{"formula": "antifluorite potassium oxide", "sg": "Fm-3m", "xc": "LDA", "unit cell volume (12 atoms) [Å³]": 236.6}
{"formula": "CdInBr3", "sg": "Pnma", "xc": "r²SCAN+rVV10", "unit-cell volume [Å³]": 589.0, "number of formula units Z": 4}
{"formula": "PbNaO2", "sg": "P4/mmm", "xc": "PBE", "unit-cell volume (Z = 1) [Å³]": 58.68}
{"formula": "BaMgO2", "sg": "P4/nmm", "xc": "HSE06", "volume of the conventional unit cell [Å³]": 120.1, "number of atoms in the cell": 8, "volume per atom [Å³]": 15.02}
{"formula": "Y4Mo2Ga3C3", "sg": "C2/c", "xc": "r2SCAN", "cell volume V (Z = 4) [Å³]": 833.3}
{"formula": "CdHgS2", "sg": "I-42d", "xc": "PBEsol", "conventional cell volume [Å³]": 400.3, "number of formula units Z": 4, "volume per atom [Å³]": 25.02}
{"formula": "YGaI", "sg": "P-3m1", "xc": "optB88-vdW", "volume of the conventional unit cell [Å³]": 174.9, "number of formula units Z": 2}
{"formula": "TaNbN2", "sg": "P-6m2", "xc": "revTPSS", "volume of the conventional unit cell [Å³]": 43.25, "number of formula units Z": 1}
{"formula": "VAu3", "sg": "P4/mmm", "xc": "PET-MAD-S 1.6 (machine-learned potential)", "remark": "not the ground state", "unit cell volume [Å³]": 66.40, "number of atoms in the cell": 4, "volume per atom [Å³]": 16.60}
{"formula": "Ag5Ga", "sg": "P-62m", "xc": "r2SCAN", "unit cell volume [Å³]": 102.1, "number of atoms in the cell": 6}
{"formula": "Ca6Sn2O", "sg": "P-3m1", "xc": "MACE-MPA-0 (machine-learned potential)", "cell volume [Å³]": 239.8, "number of atoms in the cell": 9}
{"formula": "SrNiPdBi2", "sg": "P4/nmm", "xc": "r²SCAN+rVV10", "unit-cell volume [Å³]": 235.2, "number of atoms in the cell": 10}